Calculated properties

Calculations on ZrCo4Au (F-43m) with DFT (r2SCAN) yield a plasma frequency of 3.78 eV, a rms Fermi velocity of 2.70 ×10⁵ m/s, a resistivity times mean free path of 11.1 ×10⁻¹⁶ Ω m² and a spin polarisation of current of 41 %. With DFT (r2SCAN), we obtain for Na5Np3O12 (No. 189) a calculated band gap with spin-orbit coupling of 0.00 eV. With DFT (r2SCAN), we obtain for the (001) face of TiCu3Zn (No. 63) a work function of 4.47 eV. With r²SCAN+rVV10, we obtain for Cs5AgPoO2 (No. 123) an electron density of states mass of 0.64 m_e, an effective density of conduction states at 300 K of 1.3e+19 per cm³, a distance to the next conduction band of 1.15 eV, a hole mass of 2.0 m_e, a hole density of states mass of 6.7 m_e and an effective density of valence states at 300 K of 4.3e+20 per cm³. With r²SCAN+U, we obtain for Mn2Fe3Cr(PO4)6 (No. 1) an elastic constant (C44) of 58.0 GPa, an elastic constant (C55) of 54.7 GPa, an elastic constant (C66) of 48.9 GPa, an elastic constant (C14) of 4.3 GPa, an elastic constant (C15) of 12.4 GPa and an elastic constant (C16) of -4.1 GPa. Calculations on CaBr2·6H2O (No. 150) with r²SCAN+rVV10 yield a calculated band gap of 4.54 eV. With r²SCAN+rVV10, we obtain for Hf(HPO3)2 (P-3m1) a field gradient Vzz (Hf) of 7.41 ×10²¹ V/m², a field gradient's asymmetry (Hf) of 0.00, a quadrupole coupling size (Hf) of 603 MHz, a highest NQR line (Hf) of 129 MHz, a field gradient Vzz (H) of 1.73 ×10²¹ V/m² and a field gradient's asymmetry (H) of 0.00. Calculations on La3IrIn (No. 11) with DFT (r2SCAN) yield a colour CIELAB (L*) of 78, a colour CIELAB (a*) of 2, a colour CIELAB (b*) of 5 and a colour CIELAB (C*) of 6.